First-principles data

Formula	Functional	Result
cubic SiC2N4 (111) on top of trigonal BaMg2Bi2 (0001)	r2SCAN+rVV10	shortest distance across 1.97 Å
hcp Er (0001) on top of cubic ScN (100)	r2SCAN+rVV10	shortest distance across 2.30 Å; interface dipole 0.18 eV
P21/m Nb2Se3(10-1) on F-43m CdS(110)	r2SCAN+rVV10	shortest distance across 2.91 Å; interface dipole -0.202 eV
α-Ga (001) on top of orthorhombic CaSO4 (001)	r2SCAN+rVV10	shortest distance across 2.44 Å; interface dipole 0.30 eV
Pnnm Ti2Se(010) on I41/amd ZrSiO4(100)	r2SCAN+rVV10	shortest distance across 2.01 Å; interface dipole 0.70 eV
orthorhombic RbO (011) on top of cubic SiC2N4 (111)	r2SCAN+rVV10	shortest distance across 1.64 Å; interface dipole -2.66 eV
tetragonal Fe2B (001) on top of rhombohedral Sb2Te3 (0001)	r2SCAN+rVV10	shortest distance across 2.57 Å; interface dipole 0.26 eV
cubic YMg (110) on top of rhombohedral Bi2Te3 (0001)	r2SCAN+rVV10	shortest distance across 2.72 Å
γ′-Cu3Al (100) on top of trigonal Ho2O2Se (0001)	r2SCAN+rVV10	shortest distance across 1.85 Å; interface dipole 1.26 eV
cubic PrB6 (111) on top of hexagonal NaO (0001)	r2SCAN+rVV10	shortest distance across 1.49 Å; interface dipole 1.93 eV
cubic TiC (100) on top of tetragonal BaZrN2 (001)	r2SCAN+rVV10	shortest distance across 2.18 Å; interface dipole 3.75 eV
half-Heusler DyNiSb (110) on top of orthorhombic BaAu2P4 (001)	r2SCAN+rVV10	shortest distance across 2.27 Å